First-principles data

## TaVH in Cm
PBEsol results
unit cell volume: 66.22 Å³
number of formula units Z: 2

## VRuRhIr in Pmmm
r2SCAN results
volume of the unit cell (4 atoms): 54.20 Å³

## Th2NS in R-3m
r2SCAN results
unit cell volume (hexagonal axes): 243.0 Å³
number of formula units Z: 3

## BiTaS4 in C2/m
r2SCAN+D3(BJ) results
cell volume V (12 atoms): 281.4 Å³